DFT results

orthorhombic AgZr2 (Cmcm) was studied in r²SCAN, where its average Zr Bader charge equals 0.53 e and its average Ag Bader charge equals -1.06 e.
TaMnSi (P-62m) was studied in r²SCAN, where its average Ta Bader charge equals 1.05 e, its average Mn Bader charge equals 0.13 e and its average Si Bader charge equals -1.18 e.
Within r²SCAN, rhombohedral Sc2Se3 (R-3) is found to have an average Sc Bader charge of 1.81 e and an average Se Bader charge of -1.21 e.
Within r²SCAN, tetragonal FeZr2H5 (P4/ncc) is found to have an average Zr Bader charge of 1.68 e, an average Fe Bader charge of -0.01 e and an average H Bader charge of -0.67 e.
Within r²SCAN, tetragonal Cs2ThP2O8 (I41/amd) is found to have an average Cs Bader charge of 0.90 e, an average Th Bader charge of 2.93 e, an average P Bader charge of 3.87 e and an average O Bader charge of -1.56 e.
Within r²SCAN, SrSeF6 (Fm-3m) is found to have an average Sr Bader charge of 1.77 e, an average Se Bader charge of 2.41 e and an average F Bader charge of -0.70 e.
monoclinic C4O8N8Cl4 (P21/c) was studied in r2SCAN+rVV10, where its average C Bader charge equals 0.86 e, its average O Bader charge equals -0.42 e, its average N Bader charge equals -0.04 e and its average Cl Bader charge equals 0.07 e.
Within r2SCAN+rVV10, monoclinic ZrHf2Se6 (C2/m) is found to have an average Hf Bader charge of 2.09 e, an average Zr Bader charge of 2.04 e and an average Se Bader charge of -1.04 e.
Within r2SCAN+U+rVV10, monoclinic MoCuKCl6 (C2/c) is found to have an average K Bader charge of 0.88 e, an average Cu Bader charge of 1.03 e, an average Mo Bader charge of 1.77 e and an average Cl Bader charge of -0.61 e.
Within r2SCAN+rVV10, monoclinic WPbO4I (C2/m) is found to have an average Pb Bader charge of 1.53 e, an average W Bader charge of 2.93 e, an average O Bader charge of -1.12 e and an average I Bader charge of 0.03 e.
tetragonal BiPd2LaAs (P4/nmm) was studied in r²SCAN, where its average La Bader charge equals 1.62 e, its average Pd Bader charge equals -0.54 e, its average Bi Bader charge equals -0.15 e and its average As Bader charge equals -0.40 e.
monoclinic Ti3O7H2 (C2/m) was studied in r2SCAN+rVV10, where its average Ti Bader charge equals 2.34 e, its average O Bader charge equals -1.18 e and its average H Bader charge equals 0.63 e.
monoclinic CdS2O3·2H2O (P21/c) was studied in r2SCAN+rVV10, where its average Cd Bader charge equals 1.28 e, its average H Bader charge equals 0.64 e, its average S Bader charge equals 1.41 e and its average O Bader charge equals -1.33 e.
Within r²SCAN, monoclinic YAsO3 (P21/m) is found to have an average Y Bader charge of 2.29 e, an average As Bader charge of 1.72 e and an average O Bader charge of -1.34 e.
monoclinic C7H9Cl2GaN (C2/m) was studied in r2SCAN+rVV10, where its average N Bader charge equals -1.41 e, its average H Bader charge equals 0.07 e, its average Ga Bader charge equals 1.15 e, its average C Bader charge equals 0.14 e and its average Cl Bader charge equals -0.64 e.
Within r²SCAN, tetragonal MoZrHf2 (P4/mmm) is found to have an average Hf Bader charge of 0.57 e, an average Zr Bader charge of 0.22 e and an average Mo Bader charge of -1.36 e.
Within r²SCAN, tetragonal GaInCu2S4 (I-4) is found to have an average Cu Bader charge of 0.53 e, an average In Bader charge of 1.32 e, an average Ga Bader charge of 1.29 e and an average S Bader charge of -0.92 e.
Within r²SCAN, monoclinic AcCO (C2/m) is found to have an average Ac Bader charge of 2.22 e, an average C Bader charge of -0.77 e and an average O Bader charge of -1.45 e.
Within r2SCAN+rVV10, monoclinic C7H7BrN2O (P21) is found to have an average C Bader charge of 0.33 e, an average H Bader charge of 0.25 e, an average O Bader charge of -1.30 e, an average N Bader charge of -1.33 e and an average Br Bader charge of -0.09 e.
tetragonal In5Rh4Ru (P4/mmm) was studied in r²SCAN, where its average Ru Bader charge equals -0.63 e, its average Rh Bader charge equals -0.68 e and its average In Bader charge equals 0.67 e.
cubic V2CuS4 (Fd-3m) was studied in r²SCAN, where its average Cu Bader charge equals 0.62 e, its average V Bader charge equals 1.58 e and its average S Bader charge equals -0.94 e.
Within r²SCAN, orthorhombic Zn6Y5Sr (Cmmm) is found to have an average Sr Bader charge of 1.22 e, an average Y Bader charge of 1.48 e and an average Zn Bader charge of -1.44 e.
Within r²SCAN, tetragonal Al2Pt2Pd (P4/mbm) is found to have an average Pd Bader charge of -0.31 e, an average Pt Bader charge of -1.98 e and an average Al Bader charge of 2.13 e.
rhombohedral Zn15Ru2La2 (R-3m) was studied in r²SCAN, where its average La Bader charge equals 1.41 e, its average Ru Bader charge equals -0.56 e and its average Zn Bader charge equals -0.11 e.